DFT results

- BaCaAs₂ (P6̄m2, No. 187): DFT (PBEsol) unit cell volume 121.5 Å³, number of formula units Z 1
- Ti2Al (P-62m): PET-OMat-S (machine-learned potential) unit cell volume 101.1 Å³, number of atoms in the cell 6
- Ti₂BC (P2₁/m, No. 11): CHGNet 0.3.0 (machine-learned potential) unit cell volume (8 atoms) 84.59 Å³
- Hg₁₂Sn (Im3̄, No. 204): r2SCAN+rVV10 unit cell volume (Z = 2) 644.5 Å³
- Sc₈Mn₃SnN₂ (Amm2, No. 38): r2SCAN meta-GGA unit cell volume (Z = 2) 558.0 Å³, volume per atom 19.93 Å³
- CuSb₂ (Pnnm, No. 58): r2SCAN meta-GGA unit cell volume 138.6 Å³, number of atoms in the cell 6
- TiNbC (R3̄m, No. 166): SevenNet-0 (machine-learned potential) unit cell volume (hexagonal axes, Z = 6) 250.4 Å³, volume per atom 13.91 Å³
- ordered In₀.₇₅Ga₀.₂₅Te (I422, No. 97): DFT-LDA unit cell volume (16 atoms) 457.0 Å³
- RbNbS₃ (Cmc2₁, No. 36): r2SCAN meta-GGA unit cell volume (Z = 4) 536.0 Å³
- ordered Mg₀.₂Hg₀.₄Zn₀.₄Se (Imm2, No. 44): r2SCAN meta-GGA unit cell volume (20 atoms) 520.6 Å³
- Co₃Ni (P6̄m2, No. 187): DFT (PBEsol) unit cell volume (Z = 1) 41.36 Å³
- Sc5YN6 (P4/mmm): r2SCAN meta-GGA unit cell volume 144.7 Å³, number of formula units Z 1, volume per atom 12.06 Å³
- CsAuTe (Pmma): r2SCAN meta-GGA unit cell volume (Z = 2) 246.0 Å³, volume per atom 41.01 Å³
- rutile HfO₂: DFT (PBEsol) unit cell volume 73.93 Å³, number of formula units Z 2, volume per atom 12.32 Å³
- Mg2GdAg (I4/mmm): HSEsol unit cell volume (Z = 2) 173.0 Å³
- Li₂SnSiS₄ (I4̄2m, No. 121): r2SCAN+rVV10 unit cell volume 313.6 Å³, number of formula units Z 2, volume per atom 19.60 Å³
- HfZrSnS₆ (R3, No. 146): vdW-DF2 unit cell volume (hexagonal axes) 680.8 Å³, number of atoms in the cell 27
- AgTi₂(AsO₄)₃ (R3̄c, No. 167): r2SCAN meta-GGA unit cell volume (hexagonal axes) 1541 Å³, number of formula units Z 6
- Mo₂N (R3̄m, No. 166): PET-OMat-S (machine-learned potential) unit cell volume (hexagonal axes, Z = 3) 108.6 Å³
- LuSi (Cmcm): SevenNet-0 (machine-learned potential) unit cell volume 161.8 Å³, number of formula units Z 4
- NiZnSi2O6 (C2/c): PBE+U unit cell volume (40 atoms) 449.2 Å³
- Mn₂CuBe₇Al₂ (R3̄m, No. 166): DFT (PBEsol) unit cell volume (hexagonal axes) 340.2 Å³, number of atoms in the cell 36
- Ni2Ag3 (R-3m): EAM (force field) unit cell volume (hexagonal axes) 226.4 Å³, number of atoms in the cell 15
- Ag₂ZnSnS₂Se₂ (Fmm2, No. 42): r2SCAN meta-GGA unit cell volume (Z = 4) 785.9 Å³